[DFT (r2SCAN)] IrMn3(0001) surface [P6_3/mmc], outermost layer IrMn3, subsurface IrMn3: E_surf = 1.8 J m-2